We ran r²SCAN+rVV10 on RbRhPuS3 [P21/m] and found that its magnetic moment per atom is 0.00 μB/atom.
We ran r²SCAN+rVV10 on ScInSe<sub>2</sub> [R-3m] and found that its magnetic moment per atom is 0.00 μB/atom.
When CrGeAl2 [I4/mmm] is calculated with DFT (r2SCAN), the magnetic moment per atom is 0.00 μB/atom.
When MoP<sub>2</sub> [Pa-3] is calculated with DFT-PBEsol, the magnetic moment per atom is 0.63 μB/atom.